{"formula": "AlNbO4 (aluminum niobate)", "sg": "P-4m2", "case": "at 20 gigapascals", "xc": "PBEsol", "remark": "doubtful", "hole effective mass m_h* harmonically averaged over directions [m₀]": 1.145}
{"formula": "Tb2O3", "sg": "P63/mmc", "xc": "r2SCAN", "remark": "4f moments left out", "magnetic moment [Bohr magnetons per atom]": 0.00}
{"formula": "Pt2ScTe6", "sg": "P-3m1", "case": "element: Te", "xc": "r2SCAN, with a core hole", "mean Te 3d5/2 BE (with core hole) [eV]": 572.44, "largest Te 3d5/2 core-level shift between any two sites [eV]": 1.39}
{"formula": "Cd2SeS", "sg": "P-4m2", "xc": "PET-OMAD-S (machine-learned potential)", "polycrystalline shear wave velocity [km/s]": 1.684, "Debye temperature Θ_D from the average sound velocity [K]": 190.0}
{"formula": "YAuSb2", "sg": "P4/nmm", "xc": "r2SCAN", "ΔE_f [eV atom⁻¹]": -0.71}
{"formula": "LiMn2AgAs2", "sg": "P4/nmm", "xc": "r2SCAN", "atomic volume [A^3/atom]": 18.6}
{"formula": "PdPtGeSi(100)", "sg": "Pmn2_1", "case": "7.1 Å thick film", "xc": "rev-vdW-DF2", "DOS within ~0.2 eV of E_F [states/eV per atom]": 0.395}
{"formula": "Hg2S3O10", "sg": "P2/c", "xc": "r2SCAN", "ΔE_f [eV atom⁻¹]": -1.10}